Simulation summary

cubic Sc3AlN4 (space group P-43m) / LAK / cell volume (8 atoms) 110.0 Å³
Cs3TaTe5 (space group Cmc21) / DFT (r2SCAN) / cell volume 1494 Å³ / number of formula units Z 4
tetragonal BaLaCuO4 (space group I4mm) / MACE-MPA-0 (machine-learned potential) / cell volume 205.2 Å³ / number of atoms in the cell 14
WS2 (space group P63/mmc) / PET-MAD-S 1.6+D3(BJ) (machine-learned potential) / cell volume 107.8 Å³ / number of atoms in the cell 6 / volume per atom 17.96 Å³
trigonal Li3Ag5 (space group P3m1) / DFT (PBE) / cell volume 139.4 Å³ / number of formula units Z 1
Cr2TiAsO8 (space group Imm2) / DFT (r2SCAN) / cell volume 232.6 Å³ / number of atoms in the cell 24
orthorhombic Mg2LiCd3Cu2 (space group C222) / SevenNet-l3i5 (machine-learned potential) / cell volume 283.5 Å³ / number of atoms in the cell 16
L12 TiZn3 (space group Pm-3m) / DFT (r2SCAN) / cell volume 58.33 Å³ / number of formula units Z 1 / volume per atom 14.58 Å³
B2 MgAg / PET-OMAD-S (machine-learned potential) / cell volume (Z = 1) 35.30 Å³
monoclinic SrBeF4 (space group P21/c) / DFT (r2SCAN) / cell volume 304.1 Å³ / number of formula units Z 4
tetragonal RbCoOsP2 (space group I-4m2) / DFT (r2SCAN) / cell volume (10 atoms) 202.2 Å³
alpha-Li2O / r2SCANh / cell volume 94.68 Å³ / number of formula units Z 4
tetragonal V3WC4 (space group P4/mmm) / MACE-MPA-0 (machine-learned potential) / cell volume (8 atoms) 75.35 Å³ / volume per atom 9.419 Å³
cubic TaV3 (space group Fm-3m) / DFT (PBEsol) / cell volume (Z = 4) 227.1 Å³
monoclinic Zr2Pt2S2Te3Se3 (space group Cm) / rVV10 / cell volume 597.6 Å³ / number of atoms in the cell 24 / volume per atom 24.90 Å³
rhombohedral CdCN2 (space group R-3m) / hybrid DFT (HSE06) / cell volume (hexagonal axes) 161.1 Å³ / number of formula units Z 3
CrN (space group P-6m2) / rev-vdW-DF2 / cell volume (Z = 1) 16.00 Å³
orthorhombic SnH4 (space group Pban) / PBEsol+D3(BJ) / cell volume (Z = 2) 129.7 Å³
orthorhombic NbWCN (space group Pmn21) / SevenNet-l3i5 (machine-learned potential) / cell volume 86.17 Å³ / number of atoms in the cell 8 / volume per atom 10.77 Å³
Rb3KZn2Pb2 (space group Pm) / PET-OMat-S (machine-learned potential) / cell volume 333.6 Å³ / number of formula units Z 1
calcite-type GaBO3 / optB88-vdW / cell volume (hexagonal axes, 30 atoms) 264.6 Å³ / volume per atom 8.820 Å³
BaSr2Fe4Ru2Ge6 (space group I4/mmm) / DFT (r2SCAN) / cell volume 600.9 Å³ / number of atoms in the cell 30
hexagonal ScRhGe (space group P-62m) / DFT (r2SCAN) / cell volume (Z = 3) 147.5 Å³
hexagonal Hf4AuAlN2 (space group P-6m2) / DFT (r2SCAN) / cell volume 126.0 Å³ / number of formula units Z 1
cubic TaRuNiZn (space group F-43m) / DFT (r2SCAN) / cell volume (Z = 4) 221.0 Å³
cubic Cs2TlBiCl6 (space group Fm-3m) / DFT-LDA / cell volume (40 atoms) 1348 Å³ / volume per atom 33.71 Å³
monoclinic Ta4Co7Cu (space group C2/m) / EAM (force field) / cell volume (24 atoms) 313.4 Å³
tetragonal Ga4P3Sb (space group I-42m) / N12 / cell volume 347.4 Å³ / number of atoms in the cell 16 / volume per atom 21.71 Å³
orthorhombic CaNbO3 (space group Pnma) / DFT (r2SCAN) / cell volume 244.4 Å³ / number of formula units Z 4 / volume per atom 12.22 Å³
monoclinic Mg2AgZn6 (space group C2/m) / DFT (r2SCAN) / cell volume 292.0 Å³ / number of formula units Z 2 / volume per atom 16.22 Å³
orthorhombic Ga2SSe2 (space group Imm2) / SevenNet-0+D3(BJ) (machine-learned potential) / cell volume (Z = 2) 233.5 Å³
trigonal Ba6NiCu (space group P-31c) / DFT (r2SCAN) / cell volume 804.2 Å³ / number of atoms in the cell 16 / volume per atom 50.26 Å³